optB86b-vdW run on Ba3Sc2O5Cl2 (space group I4/mmm) finished: unit cell volume = 431.5 Å³, number of atoms in the cell = 24
rMS-RPBEl run on CaY2Ru (space group P4/mmm) finished: unit cell volume = 116.4 Å³, number of atoms in the cell = 4
r2SCAN+rVV10 run on Bi2OS2 (space group P4/nmm) finished: unit cell volume = 217.2 Å³, number of atoms in the cell = 10, volume per atom = 21.72 Å³
PET-OMat-S (machine-learned potential) run on Cd5Mg2Te7 (space group R3m) finished: unit cell volume (hexagonal axes) = 1505 Å³, number of formula units Z = 3
GGA-PBEsol run on Ag4PdAuSn2 (space group Pm) finished: unit cell volume = 141.5 Å³, number of formula units Z = 1
SCAN+rVV10 run on Au2SnTe3 (space group Cmc2_1) (remark: doubtful: the cells may differ in a second way, such as a distortion that only some of them made, so their differences needn't come from the stated change) finished: unit cell volume (Z = 4) = 745.5 Å³
MACE-MPA-0 (machine-learned potential) run on Cu4P (space group I4/m) finished: unit cell volume = 120.9 Å³, number of atoms in the cell = 10
PET-OMAD-S (machine-learned potential) run on rock-salt TiN (space group Fm-3m) finished: unit cell volume = 74.24 Å³, number of atoms in the cell = 8, volume per atom = 9.280 Å³
DFT-LDA run on MnBiTe3 (space group C2/m) finished: unit cell volume (Z = 4) = 577.6 Å³
GGA-PBE run on NiSnF6 (space group R-3) finished: unit cell volume (hexagonal axes) = 336.2 Å³, number of formula units Z = 3, volume per atom = 14.01 Å³
r2SCAN+U run on Cu3O4 (space group P4/mnc) finished: unit cell volume = 158.6 Å³, number of formula units Z = 2
r2SCANh run on tetragonal barium metatitanate (space group P4mm) finished: unit cell volume = 64.40 Å³, number of formula units Z = 1
GGA-PBEsol run on Hf2Ti2N (space group Cmmm) finished: unit cell volume = 161.7 Å³, number of formula units Z = 2
r²SCAN run on Tl6Sb5Bi (space group P-4m2) finished: unit cell volume = 457.7 Å³, number of atoms in the cell = 12, volume per atom = 38.14 Å³
r2SCAN+D4 run on ZnSb2Te4 (space group R-3m) finished: unit cell volume (hexagonal axes, 21 atoms) = 635.5 Å³
r²SCAN run on SrCu2As2 (space group P4/nmm) finished: unit cell volume (Z = 2) = 185.9 Å³, volume per atom = 18.59 Å³